Computed values

- ZnBeS2 (R3m), Li on Be's site: derived from HSE06 and from a hydrogen-like model (on r²SCAN's band mass) impurity acceptor level depth, measured from the closest band edge 0.16 eV